{"compound": "Y4SnBiSe2", "space_group": "P2/m", "method": "r2SCAN+rVV10", "average partial charge on yttrium by Bader partitioning [e]": 1.70, "average partial charge on tin by Bader partitioning [e]": -1.97, "average partial charge on bismuth by Bader partitioning [e]": -1.72, "average partial charge on selenium by Bader partitioning [e]": -1.56}
{"compound": "vivianite-type Ni₃(PO₄)₂·8H₂O", "method": "r2SCAN+U+rVV10", "H–O nearest-neighbor distance [angstrom]": 0.98, "P–O nearest-neighbor distance [angstrom]": 1.54, "Ni–O nearest-neighbor distance [angstrom]": 2.02}
{"compound": "MgCdZn₂S₄ (magnesium cadmium zinc sulfide)", "space_group": "I-42m", "system": "+0.75% uniaxial strain along [110]", "method": "HSE06", "calculated energy gap [eV]": 3.21}
{"compound": "UPdSb₂ (uranium palladium antimonide)", "space_group": "P4/nmm", "method": "HSE06", "calculated energy gap [eV]": 0.00}
{"compound": "LaPdZnGe₂ (lanthanum palladium zinc germanide)", "space_group": "I-4m2", "method": "r²SCAN", "volume per atom [Å³ per atom]": 19.3}
{"compound": "PuNi5", "space_group": "P6/mmm", "method": "r²SCAN", "μ_Pu [Bohr magnetons]": 4.63}
{"compound": "Ca₃P₂ (calcium phosphide)", "space_group": "C2/m", "system": "mobile holes (h⁺)", "method": "HSE06 with spin–orbit coupling", "Seebeck coefficient S at T = 300 K and doping concentration 1e+18 cm⁻³ [μV K⁻¹]": 602, "Seebeck coefficient S at T = 300 K and doping concentration 1e+19 cm⁻³ [μV K⁻¹]": 404, "Seebeck coefficient S at T = 300 K and doping concentration 1e+20 cm⁻³ [μV K⁻¹]": 210, "Seebeck coefficient S at T = 300 K and doping concentration 1e+21 cm⁻³ [μV K⁻¹]": 41}
{"compound": "Mg₃ZrTi₂N₆ (magnesium zirconium titanium nitride)", "space_group": "C2/m", "method": "r²SCAN", "remark": "has imaginary modes; without LO-TO splitting", "top zone-centre optical mode [cm⁻¹]": 698}